compound & space group & functional & result \\
\hline
Ti-Sn compound Ti$_{10}$Sn$_7$ & P$\bar{3}$1m & DFT-r2SCAN & shortest Ti–Sn bond length 2.68 Å; Ti–Ti nearest-neighbor distance 2.79 Å \\
barium iridium oxide Ba$_5$Ir$_2$O$_9$ & P321 & DFT-r2SCAN & shortest Ir–O bond length 1.99 Å; shortest Ba–O bond length 2.57 Å \\
potassium sodium copper arsenide KNa$_3$Cu$_2$As$_2$ & Pm & DFT-r2SCAN & shortest Cu–As bond length 2.32 Å; shortest Na–As bond length 3.02 Å; Na–Na nearest-neighbor distance 3.13 Å; shortest K–Na bond length 3.21 Å \\
La-Mg-Zn compound LaMg$_9$Zn$_3$ & C2/m & DFT-r2SCAN & shortest Mg–Zn bond length 2.79 Å; Zn–Zn nearest-neighbor distance 2.79 Å; shortest La–Mg bond length 3.47 Å \\
hafnium zirconium sulfide HfZr$_2$S$_6$ & C2/m & r²SCAN+rVV10 & shortest Hf–S bond length 2.54 Å; shortest Zr–S bond length 2.56 Å \\
trirutile-type Li$_2$TiF$_6$ & - & DFT-r2SCAN & shortest Ti–F bond length 1.87 Å; shortest Li–F bond length 2.00 Å \\
copper gallium selenide CuGa$_2$Se$_4$ & I$\bar{4}$2m & DFT-r2SCAN & shortest Cu–Se bond length 2.41 Å; shortest Ga–Se bond length 2.42 Å \\
Ba$_2$AsS$_3$Br & Pnma & r²SCAN+rVV10 & shortest As–S bond length 2.24 Å; shortest Ba–S bond length 3.15 Å; shortest Ba–Br bond length 3.26 Å \\
Mg-Ag-In compound MgAg$_7$In$_4$ & P$\bar{1}$ & DFT-r2SCAN & Ag–Ag nearest-neighbor distance 2.77 Å; shortest Mg–Ag bond length 2.77 Å; shortest Ag–In bond length 2.83 Å \\
cesium magnesium sulfide Cs$_2$Mg$_3$S$_4$ & Ibam & r²SCAN+rVV10 & shortest Mg–S bond length 2.43 Å; shortest Cs–S bond length 3.58 Å \\
Sr4MgAu & P21/m & DFT-r2SCAN & shortest Sr–Au bond length 3.16 Å; shortest Sr–Mg bond length 3.47 Å \\
YMn2Ga4 & I4/mmm & DFT-r2SCAN & Ga–Ga nearest-neighbor distance 2.59 Å; Mn–Mn nearest-neighbor distance 2.64 Å; shortest Y–Ga bond length 2.86 Å \\
Rb2GdYSe4 & P-3m1 & r²SCAN+rVV10 & shortest Y–Se bond length 2.89 Å; shortest Gd–Se bond length 2.90 Å; shortest Rb–Se bond length 3.41 Å \\
BaIr4Ga6 & P-6m2 & DFT-r2SCAN & shortest Ir–Ga bond length 2.55 Å; shortest Ba–Ga bond length 3.23 Å \\
Cd$_4$TeSe$_3$ & Pmm2 & r²SCAN+rVV10 & shortest Cd–Se bond length 2.64 Å; shortest Cd–Te bond length 2.79 Å \\
Ba-Ni-Cu-Zn compound BaNiCuZn & R3m & DFT-r2SCAN & shortest Ni–Zn bond length 2.46 Å; shortest Cu–Zn bond length 2.48 Å; shortest Ba–Ni bond length 3.02 Å \\